formula  symmetry  system  method  remark  result  experiment
stibnite antimony(III) sulfide  -  -  r2SCAN+rVV10 shifted to the HSE06 gap  -  static refractive index n(0) 3.37; electronic dielectric constant 11.4; index of refraction at 589 nm 4.17; Δn (long-wavelength limit) 0.553; optical birefringence at 589 nm 0.980; absorption threshold for vertical transitions at α = 1 μm⁻¹ 1.98 eV  refractive index = 4.49 (stibnite, single crystal, at 589 nm, smaller of two measured principal indices), electronic permittivity = 9.5 (along c, 320 K, infrared reflectance), size of the birefringence = 0.75 (stibnite, single crystal, at 589 nm, difference of two measured principal indices)
VCrF₆  R-3  temp. 600 K  r2SCAN+U  -  κ_lat 6.3 W/m·K; lattice thermal conductivity κ_l in the absence of isotopic disorder 6.3 W/m·K; lattice thermal conductivity at a grain size of 100 nm 5.3 W/m·K; lattice thermal diffusivity 1.9 mm²/s; C_V 3.25 MJ/(m³ K); heat-capacity-weighted anharmonic linewidth (% of frequency) 4.1  -
Co3Ge4  C2/m  -  r²SCAN  -  bulk modulus K 131 GPa  -
TiPdSr₂O₆  I4/m  -  r2SCAN + SOC  -  spin-orbit-induced spin splitting in the valence band 0.00 meV; valence-band spin-splitting strength α_v 0.00 eV Å; SOC-induced conduction-band spin splitting 0.00 meV; conduction-band spin-splitting constant α 0.00 eV Å  -
Zn₂MgSrBa₂Se₆  C2/m  -  PBEsol  -  v_t (polycrystal) 2.015 km s⁻¹; Debye temperature (elastic) 222.3 K  -
VOBrCl  C2  -  r2SCAN+U+rVV10  -  electron effective mass along the b axis 0.72 m₀; conduction-band effective mass along c 34 m₀  -
LaSeAt  R-3m  -  r2SCAN+D3(BJ)  -  density 6.087 g/cm^3; avg. NN distance r_NN 3.124 Å; average distance from Se to its 4 nearest neighbors 2.960 Å  -
Sc2TeS2  Immm  F on Te's site, in the growth that favours it most  r2SCAN+rVV10 with HSE06 band edges  further charges may be stable  formation energy (E_F = E_g/2) 1.16 eV  -